Sc4InSnC2 in P-6m2
functional: r²SCAN
spectral position of the reflectivity minimum: 400 nm
R at the reflectance dip: 37 %

Sc2InGaN4 in P2/m
functional: r²SCAN
minimum distance from Sc to its nearest neighbors: 2.209 Å
maximum first-shell bond length around scandium: 2.277 Å

SrBe2N2 in I4/mcm, Sr vacancy
functional: HSE06
remark: further charges may be stable
double acceptor level (-/2-) above Ev: 0.57 eV
double acceptor level (-/2-) below Ec: 2.49 eV

Rb2TiP2 in Ibam, at 300 K
functional: r2SCAN+rVV10
median group velocity vg of the heat carriers in the most thermally resistive direction: 1.4 km s⁻¹
median lifetime of heat-carrying phonons along the direction of lowest thermal conductivity: 6.8 ps